Calculations on the (011) surface of Ca4Sc7ZrO16 (Pmc21) with r2SCAN yield a surface energy σ of 1.34 J m-2.

Calculations on hexagonal LaGa2(10-11) on a rhombohedral Bi(0001) substrate with r2SCAN+rVV10 yield an interfacial work of separation of 0.90 J m-2, a minimum distance across the interface d_min of 2.84 Å and a Φ(LaGa2) − Φ(Bi) of -0.44 eV.